Calculated properties

formula & symmetry & functional & result \\
\hline
rhombohedral ZrSn2Se6 & R-3, rhombohedral & r2SCAN+D3(BJ) & unit-cell volume (hexagonal axes, Z = 3) 714.9 Å³ \\
trigonal Sn2S3Te & P-3m1, trigonal & rVV10 & unit-cell volume 314.2 Å³; number of atoms in the cell 12 \\
tetragonal SrAgGa3 & I4mm, tetragonal & r2SCAN & unit-cell volume (Z = 2) 213.1 Å³; volume per atom 21.31 Å³ \\
trigonal RuCoPbO6 & P312, trigonal & PET-OMat-S (machine-learned potential) & unit-cell volume (Z = 1) 112.7 Å³; volume per atom 12.53 Å³ \\
tetragonal Mg2Pt2ZnIn & P-4m2, tetragonal & LDA & unit-cell volume 114.4 Å³; number of formula units Z 1; volume per atom 19.07 Å³ \\
orthorhombic Ta3NbW2Ag2 & Pmm2, orthorhombic & r2SCAN & unit-cell volume 138.5 Å³; number of formula units Z 1 \\
Mg2SnGeO6 & R3 & rigid-ion Morse (force field) & unit-cell volume (hexagonal axes) 319.8 Å³; number of formula units Z 3 \\
monoclinic IBrCl & P21/c, monoclinic & rev-vdW-DF2 & unit-cell volume 405.7 Å³; number of atoms in the cell 12 \\
HgSnZnSe3 & P3m1 & PBEsol & unit-cell volume 133.5 Å³; number of formula units Z 1 \\
RhCo2Ni2C2 & Pbam & PBE & unit-cell volume (Z = 2) 143.8 Å³; volume per atom 10.27 Å³ \\
hexagonal NdRu3B2 & P6/mmm, hexagonal & r2SCAN & unit-cell volume (6 atoms) 80.46 Å³ \\
rhombohedral K4Cu3Sn20 & R3, rhombohedral & r2SCAN+rVV10 & unit-cell volume (hexagonal axes, Z = 3) 2527 Å³; volume per atom 31.20 Å³ \\